Computed values

| Crystal | Space group | System | Method | Remark | E_f [eV] |
|---|---|---|---|---|---|
| diopside (calcium magnesium disilicate) | - | neutral vacant O site, at (0.14, 0.25, 0.68), Wyckoff 8f, μ_O at the O-rich limit | DFT (r2SCAN) | - | 6.01 |
| GeSi5 | C2 | neutral Si antisite on the Ge site, Ge-rich limit, 48-atom supercell | hybrid DFT (HSE06) | doubtful: it includes the strain energy of another functional's geometry | -0.04 |
| YRh2As2 | P4/nmm | neutral vacant Y site, 30-atom host supercell, chemical potentials taken from the elemental phases | hybrid DFT (HSE06) | doubtful: it includes the strain energy of another functional's geometry | 4.41 |
| Sr3Ga3Al2 | P2_1/m | neutral Ga antisite on the Al site, 32-atom host supercell, chemical potentials taken from the elemental phases | DFT (PBEsol) | - | -0.31 |